DFT results

formula & symmetry & method & Be–S nearest-neighbor distance [Å] & Lu–S nearest-neighbor distance [Å] & Rb–S nearest-neighbor distance [Å] \\
\hline
RbLuBeS$_{3}$ & Cmcm & r²SCAN & 2.08 & 2.65 & 3.38 \\